crystal, space group, method, vibrational free energy (50 K) [meV/atom], vibrational free energy (100 K) [meV/atom], vibrational free energy (200 K) [meV/atom], vibrational free energy (298 K) [meV/atom], vibrational free energy (600 K) [meV/atom], vibrational free energy (1000 K) [meV/atom]
hexagonal niobium sulfide (NbS), "P-6m2, hexagonal", DFT-r2SCAN, 46, 44, 33, 12, -92, -288
trigonal SrRuTeO6, "P312, trigonal", DFT-r2SCAN, 67, 65, 55, 38, -50, -223
orthorhombic rubidium gold oxide (Rb5Au3O2), "Pbam, orthorhombic", r2SCAN+rVV10, 20, 10, -24, -69, -251, -552
orthorhombic barium calcium fluoride (Ba2CaF6), "Immm, orthorhombic", DFT-r2SCAN, 37, 34, 18, -8, -129, -350
Ag2CdGeTeSe3, Cm, r2SCAN+rVV10, 20, 12, -18, -59, -229, -515
PrBi2O4Cl, P4/mmm, DFT-r2SCAN, 46, 42, 27, 2, -114, -325
cubic Li6GeBr8, "Fm-3m, cubic", DFT-r2SCAN, 23, 18, -7, -44, -199, -464
tetragonal praseodymium copper silicide (PrCu2Si2), "I4/mmm, tetragonal", DFT-r2SCAN, 37, 34, 19, -8, -129, -349
Pb2Ti4O9F2, C2/m, DFT-r2SCAN, 61, 59, 47, 28, -68, -251
WMoSe4, P-3m1, r2SCAN+rVV10, 36, 34, 18, -8, -129, -349
Cd3(BO3)2, Pnnm, DFT-r2SCAN, 83, 81, 71, 53, -33, -199
rhombohedral Li7SbO6, "R3, rhombohedral", DFT-r2SCAN, 78, 77, 72, 61, -7, -152
orthorhombic strontium magnesium bismuth antimonide (Sr2MgBiSb), "Cmc21, orthorhombic", r2SCAN+rVV10, 20, 13, -15, -54, -219, -498
InGa2F9, P321, DFT-r2SCAN, 55, 53, 42, 23, -75, -262
NaGeO(AsO4), C2/c, DFT-r2SCAN, 75, 74, 66, 52, -28, -187
monoclinic lithium erbium oxide (LiErO2), "P21/c, monoclinic", DFT-r2SCAN, 62, 60, 51, 34, -55, -230
Ba3ErRu2O9, P63/mmc, DFT-r2SCAN, 55, 52, 39, 17, -87, -282
alpha-Sm2S3, -, DFT-r2SCAN, 33, 30, 12, -16, -145, -375
LuTa7O19, P-6c2, DFT-r2SCAN, 70, 68, 58, 41, -47, -217
monoclinic copper iron vanadium oxide (CuFeV4O12), "C2, monoclinic", r2SCAN+U, 71, 69, 59, 41, -49, -221
orthorhombic cesium sulfide (Cs2S3), "Cmc21, orthorhombic", r2SCAN+rVV10, 25, 17, -11, -51, -216, -493
cubic titanium manganese iridium germanide (TiMnIrGe), "F-43m, cubic", DFT-r2SCAN, 39, 37, 23, -1, -115, -326
orthorhombic scandium iron carbide (Sc3FeC4), "Immm, orthorhombic", DFT-r2SCAN, 77, 76, 70, 58, -14, -164
monoclinic NbS2Br2, "C2/m, monoclinic", r2SCAN+rVV10, 39, 35, 17, -10, -136, -361
Cu2S, P43212, DFT-r2SCAN, 31, 26, 6, -25, -163, -405
tetragonal Sr4BiAsO, "I4mm, tetragonal", r2SCAN+rVV10, 24, 18, -7, -44, -201, -468
SrSi2O5, Cmce, DFT-r2SCAN, 90, 89, 84, 72, 6, -133
monoclinic barium yttrium sulfide (Ba2YS3), "C2/m, monoclinic", r2SCAN+rVV10, 29, 25, 5, -27, -165, -409
tetragonal Sr2NiMoO6, -, r2SCAN+U, 60, 58, 47, 27, -69, -252
orthorhombic copper vanadium oxide (CuVO4), "Imma, orthorhombic", r2SCAN+rVV10, 76, 75, 67, 52, -26, -184
eldfellite-type NaV(SO4)2, -, r2SCAN+U, 92, 90, 81, 66, -11, -165
Sr2SiSe2S2, P21/m, r2SCAN+rVV10, 35, 30, 9, -22, -160, -400